According to r²SCAN with HSE06 band edges, the Se_Cd defect in ordered Cd₀.₂Zn₀.₈Se (R3m, no. 160) (under the most favorable growth conditions for the defect) has a defect formation energy at the valence band maximum (q = +2) of 0.69 eV, a defect formation energy at the valence band maximum (q = +1) of 0.86 eV, a defect formation energy at the valence band maximum (q = 0) of 1.23 eV, a defect formation energy at the valence band maximum (q = -1) of 2.89 eV and a defect formation energy at the valence band maximum (q = -2) of 4.31 eV.

At the r²SCAN with HSE06 band edges level, Sm on Mg's site in MgGa2O4 (P4122) (in the growth that favours it most) (remark: further charges may be stable) shows a defect formation energy at the valence band maximum (q = 0) of 4.09 eV.

According to r²SCAN+rVV10 with HSE06 band edges, the Hᵢ defect in InAsS₃ (Pnma, no. 62) (under the most favorable growth conditions for the defect) (remark: further charges may be stable) has a defect formation energy at the valence band maximum (q = +1) of -0.52 eV and a defect formation energy at the valence band maximum (q = -1) of 2.56 eV.

At the r²SCAN with HSE06 band edges level, Al on Be's site in Zn3BeSe4 (P-43m) (in the growth that favours it most) shows a defect formation energy at the valence band maximum (q = +1) of -1.63 eV, a defect formation energy at the valence band maximum (q = 0) of 1.33 eV and a defect formation energy at the valence band maximum (q = -1) of 4.66 eV.

At the r²SCAN with HSE06 band edges level, C on O's site in wolframite-type MgMoO4 (P2/c) (site 4g at 0.28 0.39 0.06, in the growth that favours it most) (remark: further charges may be stable) shows a defect formation energy at the valence band maximum (q = +4) of -5.51 eV, a defect formation energy at the valence band maximum (q = +3) of -3.42 eV, a defect formation energy at the valence band maximum (q = +2) of -0.62 eV, a defect formation energy at the valence band maximum (q = +1) of 2.19 eV and a defect formation energy at the valence band maximum (q = 0) of 5.46 eV.

At the r²SCAN with HSE06 band edges level, Zr on Y's site in Y3ScO6 (R-3) (in the growth that favours it most) (remark: further charges may be stable) shows a defect formation energy at the valence band maximum (q = +1) of -4.28 eV.

At the r²SCAN with HSE06 band edges level, the Pb_Bi defect in sillenite-type Bi₁₂TiO₂₀ (under the most favorable growth conditions for the defect) shows a defect formation energy at the valence band maximum (q = 0) of 1.20 eV and a defect formation energy at the valence band maximum (q = -1) of 2.04 eV.

At the r²SCAN with HSE06 band edges level, the V_As defect in Ba₃(AsO₄)₂ (R3̄m, no. 166) (under the most favorable growth conditions for the defect) shows a defect formation energy at the valence band maximum (q = +2) of -1.22 eV, a defect formation energy at the valence band maximum (q = +1) of 0.91 eV, a defect formation energy at the valence band maximum (q = 0) of 4.12 eV, a defect formation energy at the valence band maximum (q = -1) of 7.11 eV and a defect formation energy at the valence band maximum (q = -2) of 10.75 eV.

According to r²SCAN with HSE06 band edges, O on S's site in Sm2Ti2O5S2 (I4/mmm) (in the growth that favours it most) has a defect formation energy at the valence band maximum (q = +1) of 0.70 eV and a defect formation energy at the valence band maximum (q = 0) of 0.73 eV.

According to r²SCAN+rVV10 with HSE06 band edges, S vacancy in Cd4SeS3 (R3m) (site 3a at 0 0 0.56, in the growth that favours it most) (remark: further charges may be stable) has a defect formation energy at the valence band maximum (q = +2) of -0.33 eV and a defect formation energy at the valence band maximum (q = 0) of 1.36 eV.

At the r²SCAN with HSE06 band edges level, the V_Ca defect in breyite (CaSiO₃) (Wyckoff 2i, x = 0.41, y = 0.77, z = 0.35, growth conditions giving the defect its lowest formation energy) shows a defect formation energy at the valence band maximum (q = 0) of 4.70 eV, a defect formation energy at the valence band maximum (q = -1) of 5.07 eV and a defect formation energy at the valence band maximum (q = -2) of 7.46 eV.

At the r²SCAN with HSE06 band edges level, the Li_Mg defect in ordered Mg₀.₅Zn₀.₅S (Pmc2₁, no. 26) (under the most favorable growth conditions for the defect) shows a defect formation energy at the valence band maximum (q = +1) of 1.02 eV, a defect formation energy at the valence band maximum (q = 0) of 1.15 eV and a defect formation energy at the valence band maximum (q = -1) of 1.95 eV.